DFT results

When PtTa₂Se₇ (C2/m, #12) is calculated with r2SCAN+D4, the area-normalized exfoliation energy is 18.3 meV/Å^2 and the exfoliation energy per unit area without the van der Waals term is 4.89 meV/Å^2.
We ran HSE06 + SOC on holes in Ag3(PF6)F2 (C222) (remark: The holes are so heavy that they may hop rather than move in bands, which the calculation assumes) and found that its peak τ-scaled power factor σS²/τ at 300 K is 9.1 ×10¹⁰ W/(m K² s), its peak τ-scaled power factor σS²/τ at 600 K is 11 ×10¹⁰ W/(m K² s) and its peak τ-scaled power factor σS²/τ at 900 K is 10 ×10¹⁰ W/(m K² s).
When CdHoNaCl₆ (P3̄1c, #163) is calculated with HSE (remark: 4f levels left out), the calculated minimum direct band gap is 5.76 eV.
We ran r²SCAN on CaYZnAl (P4mm) and found that its ωp is 3.95 eV, its square root of the mean-square Fermi velocity is 5.72 ×10⁵ m/s, its ρ0 × λ is 18.9 ×10⁻¹⁶ Ω m², its ħω_p,min is 3.60 eV, its Drude plasma energy (maximum over directions) is 4.11 eV and its ρ0λ along the best axis is 17.3 ×10⁻¹⁶ Ω m².
When CrIn₂CsCl₆ (Pmn2₁, #31) is calculated with r2SCAN+U+rVV10, the nearest-neighbour Cr–Cl distance is 2.35 angstrom, the nearest-neighbour In–Cl distance is 2.93 angstrom and the nearest-neighbour Cs–Cl distance is 3.50 angstrom.
We ran r2SCAN+U+rVV10 on MnRb₂CsBr₅ (I4/mcm, #140) and found that its conduction-band density-of-states effective mass is 1.6 m₀, its NC (300 K) is 5.1e+19 cm^-3, its energy difference from the first conduction band to the next with the same spin is 0.03 eV, its hole eff. mass is 5.9 m₀, its effective hole mass for density of states calculations is 4.3 m₀ and its Nv at 300 K is 2.2e+20 cm^-3.
We ran r²SCAN on a (110) slab of FeP₄ (about 9 Å thick) and found that its electron affinity is 4.7 eV.
When the 119Sn Mössbauer spectrum of La2Ni4GaSn3 (P-4m2) is calculated with r²SCAN, the average isomer shift relative to CaSnO₃ or SnO₂ is 1.71 mm/s.